Simulation summary

Compound & Symmetry & Functional & Nearest neighbours (V–O) [Å] & Nearest neighbours (Mg–O) [Å] \\
\hline
Mg2V3O8 & C2/m & r2SCAN+U & 1.83 & 2.04 \\